Calculated properties

We ran HISS on Ba2MnP2O8 [No. 12] and found that its unit-cell volume is 425.8 Å³ and its number of atoms in the cell is 26.